Simulation summary

Ni2Co5Cu (space group Cmmm, No. 65) by hybrid DFT (HSE06) => D(E) averaged from about 0.2 eV below to about 0.2 eV above EF 0.265 states/eV per atom, spin polarisation in the vicinity of the Fermi level -24.31 %, max. atomic spin moment ms 2.068 μB
Sc2SeP (space group R3m, No. 160) by DFT-PBEsol => D(E) averaged from about 0.2 eV below to about 0.2 eV above EF 0.515 states/eV per atom, mean carrier speed at the Fermi energy 3.552 10⁵ m/s, GH 61.89 GPa, polycrystalline Young's modulus (Hill) 152.5 GPa, elastic tensor component C11 166.4 GPa, elastic tensor component C12 52.59 GPa
Cu2V2Se3S3 (space group Pm), -1.5% uniaxial strain along [001] by rev-vdW-DF2 => D(E) averaged from about 0.2 eV below to about 0.2 eV above EF 0.578 states/eV per atom, E_strained − E_unstrained 1.283 meV/atom, σ_uniaxial (tensile > 0) -1.540 GPa
alpha-TiCr2, shear strain of +3.38% between the [001] and [110] directions by TM => D(E) averaged from about 0.2 eV below to about 0.2 eV above EF 0.528 states/eV per atom, E_strained − E_unstrained 3.963 meV/atom, shear stress 2.885 GPa
Nb3S4 (space group P-3m1), sheet, 2 layers by DFT (LDA) => D(E) averaged from about 0.2 eV below to about 0.2 eV above EF 0.309 states/eV per atom
Y2MnGa3 (space group P6_3/mmc, No. 194), (10-10) surface, 14.3 Å thin film by HSEsol => D(E) averaged from about 0.2 eV below to about 0.2 eV above EF 0.361 states/eV per atom, spin polarisation in the vicinity of the Fermi level 27.77 %, max. atomic spin moment ms 4.181 μB
RbReCl6 (space group R-3, No. 148), lattice parameters set to CsReCl6 values by rev-vdW-DF2 => D(E) averaged from about 0.2 eV below to about 0.2 eV above EF 0.637 states/eV per atom, spin polarisation in the vicinity of the Fermi level 99.99 %, max. atomic spin moment ms 1.529 μB
ε-Cu3Sn (space group Pmmn, No. 59), uniaxial strain ∥ [010]: +2.4% by TPSS => D(E) averaged from about 0.2 eV below to about 0.2 eV above EF 0.260 states/eV per atom
MnPt2Sn (space group Fm-3m) by AM05 => D(E) averaged from about 0.2 eV below to about 0.2 eV above EF 0.501 states/eV per atom, mean carrier speed at the Fermi energy 6.622 10⁵ m/s, spin polarisation in the vicinity of the Fermi level -20.07 %, max. atomic spin moment ms 3.981 μB
epsilon-Au3In, pressurized to 9 GPa by rMS-RPBEl => D(E) averaged from about 0.2 eV below to about 0.2 eV above EF 0.283 states/eV per atom
YAu5 (space group P6/mmm, No. 191), lattice parameters set to YZn5 values by hybrid DFT (HSE06) => D(E) averaged from about 0.2 eV below to about 0.2 eV above EF 0.503 states/eV per atom
Ta3B4 (space group Immm, No. 71) by DFT-PBEsol => D(E) averaged from about 0.2 eV below to about 0.2 eV above EF 0.262 states/eV per atom
A15 V3Sn by WC => D(E) averaged from about 0.2 eV below to about 0.2 eV above EF 1.622 states/eV per atom
NbSn2 (space group I4/mmm, No. 139) by HISS => D(E) averaged from about 0.2 eV below to about 0.2 eV above EF 0.310 states/eV per atom, mean carrier speed at the Fermi energy 7.217 10⁵ m/s
MnCoPtGa, (110)-oriented film, about 8 Å thick, with nickel in place of the outermost cobalt by DFT-PBEsol => D(E) averaged from about 0.2 eV below to about 0.2 eV above EF 0.445 states/eV per atom, spin polarisation in the vicinity of the Fermi level 9.84 %, max. atomic spin moment ms 3.853 μB
CeFeGe3 (space group I4mm, No. 107), uniaxial strain ∥ [001]: +2% by DFT (LDA) (remark: doubtful: the average over energy may be far from the value at the Fermi level itself, and can even change the other way) => D(E) averaged from about 0.2 eV below to about 0.2 eV above EF 1.254 states/eV per atom